Computed values

formula  symmetry  system  theory  result
InSr3P3  Pnma  300 K  r2SCAN+rVV10  lattice thermal conductivity (kL) 2.1 W/(m K); lattice thermal conductivity κ_pure of isotopically pure material 2.1 W/(m K); lattice thermal conductivity at a grain size of 100 nm 1.5 W/(m K); lattice thermal diffusivity (D_lat) 1.5 mm²/s; isochoric heat capacity per unit volume 1.43 MJ/(m³ K); heat-capacity-weighted anharmonic linewidth-to-frequency ratio in percent 1.8
ZnMnSnO4  P4122  at 600 K  r2SCAN+U  phonon thermal conductivity along the a axis 3.1 W/(m K); lattice thermal conductivity along the b axis 3.1 W/(m K); LTC along the c-axis 3.5 W/(m K)
WSeS (tungsten sulfoselenide)  P-6m2  600 K  r2SCAN+rVV10  lattice thermal conductivity (kL) 35 W/(m K); lattice thermal conductivity κ_pure of isotopically pure material 38 W/(m K); lattice thermal conductivity at a grain size of 100 nm 16 W/(m K); lattice thermal diffusivity (D_lat) 17 mm²/s; isochoric heat capacity per unit volume 2.08 MJ/(m³ K); heat-capacity-weighted anharmonic linewidth-to-frequency ratio in percent 0.42
Sr3HoRhO6  R-3c  at 600 K  DFT (r2SCAN)  lattice thermal conductivity (kL) 2.8 W/(m K); lattice thermal conductivity κ_pure of isotopically pure material 2.8 W/(m K); lattice thermal conductivity at a grain size of 100 nm 2.3 W/(m K); lattice thermal diffusivity (D_lat) 1.0 mm²/s; isochoric heat capacity per unit volume 2.79 MJ/(m³ K); heat-capacity-weighted anharmonic linewidth-to-frequency ratio in percent 3.9
Ba2Zr6BCl17  I4/m  at 600 K  r2SCAN+rVV10  lattice thermal conductivity (kL) 0.44 W/(m K); lattice thermal conductivity κ_pure of isotopically pure material 0.44 W/(m K); lattice thermal conductivity at a grain size of 100 nm 0.41 W/(m K); lattice thermal diffusivity (D_lat) 0.27 mm²/s; isochoric heat capacity per unit volume 1.63 MJ/(m³ K); heat-capacity-weighted anharmonic linewidth-to-frequency ratio in percent 6.1
La2(SeO3)3  Pnma  at 300 K  DFT (r2SCAN)  lattice thermal conductivity (kL) 1.0 W/(m K); lattice thermal conductivity κ_pure of isotopically pure material 1.1 W/(m K); lattice thermal conductivity at a grain size of 100 nm 0.95 W/(m K); lattice thermal diffusivity (D_lat) 0.50 mm²/s; isochoric heat capacity per unit volume 2.10 MJ/(m³ K); heat-capacity-weighted anharmonic linewidth-to-frequency ratio in percent 4.5
alpha-Ce2S3  Pnma  at 600 K  DFT (r2SCAN)  phonon thermal conductivity along the a axis 1.1 W/(m K); lattice thermal conductivity along the b axis 1.7 W/(m K); LTC along the c-axis 0.98 W/(m K)
ZnNa2GeO4  Pc  300 K  DFT (r2SCAN)  lattice thermal conductivity (kL) 6.5 W/(m K); lattice thermal conductivity κ_pure of isotopically pure material 6.5 W/(m K); lattice thermal conductivity at a grain size of 100 nm 4.2 W/(m K); lattice thermal diffusivity (D_lat) 2.6 mm²/s; isochoric heat capacity per unit volume 2.46 MJ/(m³ K); heat-capacity-weighted anharmonic linewidth-to-frequency ratio in percent 2.2
AlGaSb2  P-4m2  600 K  r2SCAN+rVV10  lattice thermal conductivity (kL) 17 W/(m K); lattice thermal conductivity κ_pure of isotopically pure material 17 W/(m K); lattice thermal conductivity at a grain size of 100 nm 5.8 W/(m K); lattice thermal diffusivity (D_lat) 12 mm²/s; isochoric heat capacity per unit volume 1.41 MJ/(m³ K); heat-capacity-weighted anharmonic linewidth-to-frequency ratio in percent 1.2
GaLaOSe2  Pca21  300 K  DFT (r2SCAN)  lattice thermal conductivity (kL) 3.9 W/(m K); lattice thermal conductivity κ_pure of isotopically pure material 4.0 W/(m K); lattice thermal conductivity at a grain size of 100 nm 2.7 W/(m K); lattice thermal diffusivity (D_lat) 2.3 mm²/s; isochoric heat capacity per unit volume 1.73 MJ/(m³ K); heat-capacity-weighted anharmonic linewidth-to-frequency ratio in percent 1.6
PtFeSr4O8  Cmmm  300 K  r2SCAN+U  phonon thermal conductivity along the a axis 3.0 W/(m K); lattice thermal conductivity along the b axis 2.9 W/(m K); LTC along the c-axis 3.1 W/(m K)
V2Si2O7  P-1  at 300 K  r2SCAN+U  phonon thermal conductivity along the a axis 7.4 W/(m K); lattice thermal conductivity along the b axis 7.3 W/(m K); LTC along the c-axis 7.5 W/(m K)